First-principles data

Y2ScAl6 (P6/mmm, no. 191) | r2SCAN | maximum ρλ over the transport axes: 22.5 ×10⁻¹⁶ Ω m²
CoRuIr6 (P4/mmm) | r2SCAN | maximum ρλ over the transport axes: 9.39 ×10⁻¹⁶ Ω m²
LaMg4Cu (P-62m, no. 189) | r2SCAN | maximum ρλ over the transport axes: 39.5 ×10⁻¹⁶ Ω m²
La2RuPd3As4 (P-4m2) | r2SCAN | maximum ρλ over the transport axes: 46.1 ×10⁻¹⁶ Ω m²
HfMoAl (Imma) | r2SCAN | maximum ρλ over the transport axes: 13.0 ×10⁻¹⁶ Ω m²
Sr2Ir4Sn3Ge (P-4m2, no. 115) | r2SCAN | maximum ρλ over the transport axes: 66.8 ×10⁻¹⁶ Ω m²
LaMgZn (Pmma, no. 51) | r2SCAN | maximum ρλ over the transport axes: 23.0 ×10⁻¹⁶ Ω m²
SrCa6La (C2/m, no. 12) | r2SCAN | maximum ρλ over the transport axes: 68.4 ×10⁻¹⁶ Ω m²